[AMSET without the carriers' screening of phonons (r2SCAN's bands fitted to HSE06's, with spin-orbit coupling)] monoclinic Ag2AuSn5P6 (No. 8): electron mobility at 900 K (AMSET) = 96 cm² V⁻¹ s⁻¹, peak n-type thermoelectric power factor S²σ at 900 K from AMSET = 38.1 μW/(cm K²), Seebeck coefficient calculated with AMSET at 900 K and an electron concentration of 10¹⁹ cm⁻³ = -387 μV/K, maximum figure of merit zT under electron doping at 900 K using an assumed lattice thermal conductivity = 2.00, electron mobility μe at 900 K along the second-highest-mobility axis (AMSET) = 90 cm² V⁻¹ s⁻¹, electron POP scattering rate at 900 K (undoped crystal) = 47.3 per ps